Calculated properties

r2SCAN gives Co3CuS8 in R-3, #148 an on-site magnetic moment m_Cu of -0.21 μ_B and an on-site magnetic moment m_Co of 0.90 μ_B.

r2SCAN gives Pt7Pd in Fm-3m, #225 an on-site magnetic moment m_Pd of 0.23 μ_B.